Calculated properties

Task: estimate the r²SCAN result for Sc2Rh5Sn (Pbam).
Answer: energy above hull 0.0 meV/atom, cohesive energy 5.63 eV/atom, states at Fermi level 0.70 per eV per atom, unenhanced Sommerfeld coefficient 13.28 mJ/(mol K²), density 9.63 g/cm³ and formation energy with spin-orbit coupling -0.812 eV/atom

Task: estimate the r²SCAN result for YGa2Al2 (I4/mmm).
Answer: energy above hull 27 meV/atom, cohesive energy 3.83 eV/atom, states at Fermi level 0.41 per eV per atom, unenhanced Sommerfeld coefficient 4.90 mJ/(mol K²) and density 4.98 g/cm³

Task: estimate the r²SCAN result for Rb3AgCd2F9 (P-3m1).
Answer: energy above hull 27 meV/atom, cohesive energy 3.48 eV/atom, states at Fermi level 0.18 per eV per atom, unenhanced Sommerfeld coefficient 6.5 mJ/(mol K²) and density 4.93 g/cm³

Q: What does PET-OMAD-S (machine-learned potential) give for GaAlN2 (P3m1)?
A: The lowest optical phonon at the zone centre (negative if imaginary) is 173.3 cm⁻¹, the mean linear thermal expansion coefficient at 300 K is 3.216 10⁻⁶/K, the thermal expansion coefficient across the c axis at 300 K is 2.534 10⁻⁶/K, the thermal expansion coefficient along the c axis at 300 K is 4.581 10⁻⁶/K, the mean Grüneisen parameter at 300 K is 0.722 and the heat capacity at constant pressure at 300 K is 67.00 J/(mol K).

Task: estimate the r²SCAN+rVV10 result for CdBeTe2 (I-42d).
Answer: isochoric heat capacity (50 K) 38.8 J/(mol K), isochoric heat capacity (100 K) 63.2 J/(mol K), isochoric heat capacity (200 K) 82.8 J/(mol K), isochoric heat capacity (298 K) 90.8 J/(mol K), isochoric heat capacity (600 K) 97.2 J/(mol K) and isochoric heat capacity (1000 K) 98.8 J/(mol K)

Q: What does PBEsol+DMFT give for AgCo4Ni3 (C2/m)?
A: The electronic heat capacity coefficient γ is 190.32 mJ/(mol K²).

Task: estimate the r²SCAN result for Bi3O4F (P2/c).
Answer: vibrational entropy (50 K) 38.4 J/(mol K), vibrational entropy (100 K) 94.4 J/(mol K), vibrational entropy (200 K) 181.6 J/(mol K), vibrational entropy (298 K) 245.6 J/(mol K), vibrational entropy (600 K) 373.6 J/(mol K) and vibrational entropy (1000 K) 472.8 J/(mol K)

Q: What does PET-MAD, harmonic, at constant volume, on a structure that the potential relaxed and DFT didn't give for Ti2SnO6 (P21/c)?
A: The harmonic heat capacity at 298 K by a learned potential is 167.4 J/(mol K).

Task: estimate the r²SCAN result for RuZn5 (Cmmm).
Answer: energy above hull 66 meV/atom, cohesive energy 2.37 eV/atom, states at Fermi level 0.34 per eV per atom, unenhanced Sommerfeld coefficient 4.74 mJ/(mol K²) and density 8.67 g/cm³

Task: estimate the PBEsol+DMFT result for Pd6In2SnSb (P-6m2).
Answer: electronic heat capacity coefficient γ 11.64 mJ/(mol K²)

Task: estimate the r²SCAN result for BaNb5O8 (P4/m).
Answer: energy above hull 0.0 meV/atom, cohesive energy 6.79 eV/atom, states at Fermi level 0.13 per eV per atom, unenhanced Sommerfeld coefficient 4.3 mJ/(mol K²) and density 6.71 g/cm³

Task: estimate the r²SCAN+rVV10 result for amorphous Hf81Al19 oxide (remark: a learned potential made the glass).
Answer: vibrational entropy at 300 K 2.30 k_B per atom and zero-point energy 71.3 meV/atom

Q: What does r²SCAN give for Zr5Sb3S (P63/mcm)?
A: The vibrational entropy (50 K) is 31.5 J/(mol K), the vibrational entropy (100 K) is 107.1 J/(mol K), the vibrational entropy (200 K) is 229.5 J/(mol K), the vibrational entropy (298 K) is 311.4 J/(mol K), the vibrational entropy (600 K) is 463.5 J/(mol K) and the vibrational entropy (1000 K) is 577.8 J/(mol K).

Q: What does r²SCAN give for Ni4Pt (I4/m)?
A: The vibrational entropy (50 K) is 9.5 J/(mol K), the vibrational entropy (100 K) is 42.5 J/(mol K), the vibrational entropy (200 K) is 106.0 J/(mol K), the vibrational entropy (298 K) is 150.5 J/(mol K), the vibrational entropy (600 K) is 234.5 J/(mol K) and the vibrational entropy (1000 K) is 297.5 J/(mol K).

Q: What does r²SCAN give for Sc2AlB2 (Cmmm)?
A: The energy above hull is 42 meV/atom, the cohesive energy is 5.50 eV/atom, the states at Fermi level is 0.26 per eV per atom, the unenhanced Sommerfeld coefficient is 3.10 mJ/(mol K²) and the density is 3.41 g/cm³.

Task: estimate the PBEsol+DMFT result for ZrTiSi2 (Pmn21).
Answer: electronic heat capacity coefficient γ 2.800 mJ/(mol K²)

Task: estimate the r²SCAN result for TiFe2Pt8 (C2/m).
Answer: energy above hull 66 meV/atom, cohesive energy 5.88 eV/atom, states at Fermi level 0.74 per eV per atom, unenhanced Sommerfeld coefficient 19.4 mJ/(mol K²), density 17.53 g/cm³ and formation energy with spin-orbit coupling -0.459 eV/atom

Task: estimate the r²SCAN+rVV10 result for amorphous SiO2-Na2O-Al2O3 (22.7 mol% Na2O and 19.1 mol% Al2O3, balance SiO2) (remark: a learned potential made the glass).
Answer: vibrational entropy at 300 K 2.08 k_B per atom and zero-point energy 88.5 meV/atom

Task: estimate the r²SCAN+rVV10 result for CaMn2Bi2 (P-3m1).
Answer: isochoric heat capacity (50 K) 56.0 J/(mol K), isochoric heat capacity (100 K) 96.0 J/(mol K), isochoric heat capacity (200 K) 116.0 J/(mol K), isochoric heat capacity (298 K) 120.5 J/(mol K), isochoric heat capacity (600 K) 123.5 J/(mol K) and isochoric heat capacity (1000 K) 124.5 J/(mol K)

Q: What does r²SCAN give for Mg8Pd2Zn (C2/m)?
A: The energy above hull is 30 meV/atom, the cohesive energy is 2.43 eV/atom, the states at Fermi level is 0.31 per eV per atom, the unenhanced Sommerfeld coefficient is 7.9 mJ/(mol K²) and the density is 3.75 g/cm³.

Q: What does PBEsol+DMFT give for Fe2Co5 (R-3m) (cell parameters taken from Ru2Co5)?
A: The electronic heat capacity coefficient γ is 161.28 mJ/(mol K²).

Q: What does r²SCAN+rVV10 give for Cs3Sc2ZrTe6 (C2/m)?
A: The energy above hull is 30 meV/atom, the cohesive energy is 4.01 eV/atom, the states at Fermi level is 0.44 per eV per atom, the unenhanced Sommerfeld coefficient is 12.5 mJ/(mol K²), the density is 5.33 g/cm³ and the formation energy with spin-orbit coupling is -1.360 eV/atom.

Q: What does r²SCAN give for Au5Zn2In (Cmmm)?
A: The energy above hull is 34 meV/atom, the cohesive energy is 2.98 eV/atom, the states at Fermi level is 0.22 per eV per atom, the unenhanced Sommerfeld coefficient is 4.24 mJ/(mol K²), the density is 14.84 g/cm³ and the formation energy with spin-orbit coupling is -0.174 eV/atom.

Q: What does r²SCAN give for Sc12Fe6Sb (Im-3)?
A: The energy above hull is 106 meV/atom, the cohesive energy is 4.26 eV/atom, the states at Fermi level is 0.93 per eV per atom, the unenhanced Sommerfeld coefficient is 41.8 mJ/(mol K²), the density is 4.40 g/cm³ and the formation energy with spin-orbit coupling is -0.114 eV/atom.